Calculated properties

[PBEsol] C₃Hf₂NTi₂ (R3̄m, #166): cell volume V (hexagonal axes, Z = 3) = 261.7 Å³, volume per atom = 10.90 Å³
[r2SCAN] ω-Al₇Cu₂Ir: cell volume V = 602.4 Å³, number of formula units Z = 4, volume per atom = 15.06 Å³